DFT results

| crystal | symmetry | method | result |
|---|---|---|---|
| AsF5N2 | Immm, No. 71 | r²SCAN+D3(BJ) | cell volume 250.3 Å³; number of formula units Z 2 |
| chromium(III) chloride | R-3c, No. 167 | r²SCANh | unit-cell volume (hexagonal axes, 24 atoms) 493.4 Å³; volume per atom 20.56 Å³ |
| Y-Sc-Ir compound Y2ScIr2 | C2/m, No. 12 | DFT-r2SCAN | unit cell volume (20 atoms) 437.4 Å³ |
| zirconium titanium arsenide (ZrTiAs) | Pnma, No. 62 | DFT-r2SCAN | cell volume (12 atoms) 212.8 Å³ |
| 1T-platinum ditelluride | - | DFT-PBEsol | volume of the conventional unit cell (Z = 1) 72.29 Å³ |
| ClLuMoO4 | P-1, No. 2 | DFT-HSE06 | cell volume V (Z = 2) 236.9 Å³ |
| Mg-La-Ag compound Mg4LaAg | P4/mmm, No. 123 | r²SCAN+rVV10 | unit cell volume 139.4 Å³; number of formula units Z 1; volume per atom 23.23 Å³ |
| Li3B3C20 | Pm-3n | DFT-r2SCAN | volume of the conventional unit cell 326.6 Å³; number of formula units Z 2; volume per atom 6.280 Å³ |
| BeCdSeTe | P3m1, No. 156 | MACE-MPA-0 (machine-learned potential) | unit-cell volume (Z = 1) 104.8 Å³ |
| CN2Nb2Ta | Immm, No. 71 | PET-OMat-S (machine-learned potential) | cell volume (Z = 2) 134.6 Å³ |
| 1T-niobium disulfide | P-3m1, No. 164 | rVV10 | unit cell volume (3 atoms) 59.76 Å³ |
| CaCuSn3 | Cmmm | r²SCAN+rVV10 | unit-cell volume (Z = 4) 491.6 Å³ |
| CsZnAs | P63/mmc | vdW-DF-cx | unit cell volume 178.5 Å³; number of formula units Z 2 |
| Ag2GeMgTe4 | I-4, No. 82 | r²SCAN+rVV10 | unit-cell volume 502.4 Å³; number of atoms in the cell 16 |
| sodium tin telluride (Na2SnTe3) | Cmc21, No. 36 | PET-MAD-S 1.6 (machine-learned potential) | cell volume (Z = 4) 937.2 Å³ |
| GaRhSe3 | Pnma | DFT-r2SCAN | unit-cell volume (20 atoms) 483.6 Å³; volume per atom 24.18 Å³ |
| lanthanum cobalt boride (LaCo2B2) | I4/mmm, No. 139 | DFT-r2SCAN | unit cell volume 131.9 Å³; number of atoms in the cell 10; volume per atom 13.19 Å³ |
| Cs3AcBi2O6 | P-3m1 | r²SCAN+rVV10 | volume of the conventional unit cell 290.4 Å³; number of atoms in the cell 12 |
| Ti-Ta-Mn compound TiTaMn2 | P4/mmm, No. 123 | DFT-r2SCAN | cell volume (Z = 1) 54.68 Å³ |
| ordered Al1.5Ga0.5STe2 | P1, No. 1 | DFT-r2SCAN | volume of the conventional unit cell 295.5 Å³; number of atoms in the cell 10 |
| monoclinic zirconia | - | DFT-PBEsol | unit cell volume 139.8 Å³; number of atoms in the cell 12 |
| ordered Cd0.25Hg0.75Te | Pm-3m, No. 221 | PET-OMat-S (machine-learned potential) | unit cell volume 232.0 Å³; number of atoms in the cell 8; volume per atom 29.00 Å³ |
| AsBHf2 | P63/mmc, No. 194 | DFT-r2SCAN | unit cell volume (Z = 2) 134.7 Å³; volume per atom 16.84 Å³ |
| Ge3La5P | P63/mcm, No. 193 | DFT-r2SCAN | unit cell volume (Z = 2) 527.0 Å³ |
| NbO4Se | Pmm2, No. 25 | r²SCAN+rVV10 | unit cell volume (6 atoms) 100.7 Å³; volume per atom 16.78 Å³ |
| La-In-Al compound LaIn2Al2 | I4/mmm, No. 139 | DFT-PBEsol | unit cell volume (10 atoms) 236.6 Å³ |
| B2 CoFe | Pm-3m | DFT-PBEsol | unit cell volume (2 atoms) 21.94 Å³; volume per atom 10.97 Å³ |
| sodium niobium oxide (NaNbO2) | P63/mmc, No. 194 | DFT-HSE06 | volume of the unit cell (8 atoms) 86.48 Å³ |
| γ-lithium thiophosphate | - | DFT-PBEsol | unit cell volume (16 atoms) 308.5 Å³ |
| MgSnO3 | Cm | MACE-MPA-0 (machine-learned potential) | cell volume V (Z = 4) 231.3 Å³; volume per atom 11.57 Å³ |
| Al2NP | Pmc21, No. 26 | r²SCAN+D3(BJ) | unit cell volume 116.3 Å³; number of formula units Z 2 |
| dititanium nitride | P-3m1, No. 164 | DFT-r2SCAN | volume of the unit cell (3 atoms) 36.99 Å³ |